Task: estimate the r²SCAN+rVV10 result for RbKSe (P-62m).
Answer: volume of the unit cell (9 atoms) 324.7 Å³ and volume per atom 36.08 Å³